Simulation summary

| crystal | space group | functional | result |
|---|---|---|---|
| Zn2CrO4 | Imma | r2SCAN+U | unit cell volume (28 atoms) 291.2 Å³ |
| Hg4ZnSeTe4 | I-4 | SevenNet-l3i5 (machine-learned potential) | unit cell volume 682.0 Å³; number of atoms in the cell 20 |
| SrPtWO6 | P312 | r2SCAN | volume of the unit cell 127.2 Å³; number of formula units Z 1 |
| Pr2Te4O11 | C2/c | vdW-DF-cx | unit cell volume (68 atoms) 1032 Å³ |
| SrMg2P2O8 | R-3 | PBEsol+D3(BJ) | unit cell volume (hexagonal axes, Z = 3) 419.8 Å³ |
| CuB6S3 | R-3 | PBE | cell volume V (hexagonal axes, 60 atoms) 733.2 Å³ |
| LaYGeN2O2 | P3m1 | HSE06 | unit cell volume 118.3 Å³; number of atoms in the cell 7; volume per atom 16.90 Å³ |
| Mg36CoIr17 | P4/mmm | r2SCAN | volume of the conventional unit cell 893.2 Å³; number of atoms in the cell 54 |
| MnFe3PdB4 | P42mc | r2SCAN | unit-cell volume (Z = 2) 163.4 Å³ |
| CaW6O18 | P6/mmm | PET-MAD-S 1.6 (machine-learned potential) | volume of the conventional unit cell 357.0 Å³; number of atoms in the cell 25; volume per atom 14.28 Å³ |
| ZrRuAg2 | I4/mmm | r2SCAN | unit-cell volume 135.3 Å³; number of formula units Z 2; volume per atom 16.91 Å³ |
| ZrCl2Br2 | P2/c | PET-MAD-S 1.6+D3(BJ) (machine-learned potential) | volume of the conventional unit cell (10 atoms) 301.0 Å³ |
| Sr2Pt4Bi3Sb | P-4m2 | r2SCAN+rVV10 | cell volume V (Z = 1) 248.0 Å³ |
| 3R-WS2 | R3m | PBE+D3(BJ) | cell volume (hexagonal axes) 156.5 Å³; number of formula units Z 3; volume per atom 17.39 Å³ |
| Gd9Bi5O5 | P4/n | r2SCAN | volume of the unit cell 920.7 Å³; number of formula units Z 2 |
| PdCu2Al | P4/mmm | PET-OMAD-S (machine-learned potential) | conventional cell volume (4 atoms) 50.95 Å³ |
| face-centered cubic palladium | - | r2SCAN | conventional cell volume 59.73 Å³; number of atoms in the cell 4 |
| Hf4CN3 | Pmmm | PET-OMAD-S (machine-learned potential) | unit cell volume (8 atoms) 92.63 Å³ |
| Cs2KLaCl6 | Fm-3m | optB88-vdW | unit cell volume (40 atoms) 1480 Å³ |
| CaRhGeSi2 | I4mm | HSEsol | unit cell volume 173.0 Å³; number of atoms in the cell 10 |
| LuSe (lutetium monoselenide) | P63/mmc | r2SCAN | unit cell volume 178.0 Å³; number of atoms in the cell 8 |
| RbScPo2 | R-3m | LC-ωPBE | cell volume (hexagonal axes) 429.0 Å³; number of formula units Z 3 |
| LiCoSbO4 | Imma | r2SCAN+U+rVV10 | cell volume 317.0 Å³; number of formula units Z 4 |
| SrCa3V4O12 | Pm | r2SCAN+U+rVV10 | unit-cell volume 217.6 Å³; number of atoms in the cell 20; volume per atom 10.88 Å³ |
| TiWSi2 | Pmn21 | PBEsol | cell volume (Z = 2) 114.0 Å³; volume per atom 14.25 Å³ |
| Zr4TlC3 | P63/mmc | PBEsol | unit cell volume 246.4 Å³; number of atoms in the cell 16 |
| simple cubic tin | - | PBE | cell volume (1 atom) 29.86 Å³ |
| Hf4CP2N | P-3m1 | r2SCAN | unit cell volume 118.9 Å³; number of atoms in the cell 8; volume per atom 14.86 Å³ |
| LaZrCo2Pb2 | P-3m1 | HSE06 | cell volume 129.5 Å³; number of atoms in the cell 6; volume per atom 21.59 Å³ |
| PdAl2 | Fm-3m | r2SCAN | cell volume (Z = 4) 205.4 Å³ |
| CaYRhPd | P4mm | r2SCAN | unit cell volume (Z = 1) 83.00 Å³ |
| BeZn4Se3Te2 | Imm2 | r2SCAN | unit-cell volume (Z = 2) 476.3 Å³ |